Simulation summary

crystal  space group  case  method  remark  result
Ti3Pt4Bi4  I-42m  -  r²SCAN shifted to the HSE06 gap  -  refractive index at 589 nm (across c) 5.33; refractive index at 589 nm (along c) 5.26
Ba3ErRu2O9  P63/mmc  -  r²SCAN shifted to the HSE06 gap  4f levels left out  theoretical onset above band gap 0.10 eV; onset of direct absorption at 10 per μm 1.88 eV; direct absorption at 589 nm 3.3 per μm; efficiency of an ideal solar cell 0.5 μm thick by direct absorption 26.3 %
cesium fluoroborate (CsBF4)  #62  -  r²SCAN+SOC  -  r2SCAN gap with the coupling 8.71 eV
Yb2CdS4  #227  -  LDA  -  energy of formation -1.4 eV per atom
MnInCrS4  #74  absolute temperature 300 K  r²SCAN  -  lattice thermal conductivity within one 100 nm grain (a) 4.4 W/(m K); lattice thermal conductivity within one 100 nm grain (b) 3.8 W/(m K); lattice thermal conductivity within one 100 nm grain (c) 3.4 W/(m K)
TlInPo2  I4/mcm  -  r²SCAN+rVV10 shifted to the HSE06 gap  -  theoretical onset above band gap 0.54 eV; onset of direct absorption at 10 per μm 1.57 eV; direct absorption at 589 nm 44 per μm; efficiency of an ideal solar cell 0.5 μm thick by direct absorption 8.7 %
Ta2Mo2C3  I4/mmm  -  r²SCAN  -  bulk modulus 302 GPa
monoclinic tripotassium sodium diselenate  -  -  r²SCAN  -  electron Frohlich coupling 4.05; electron polaron binding 154 meV; electron polaron mass 1.5 m_e; mean longitudinal polar phonon 36 meV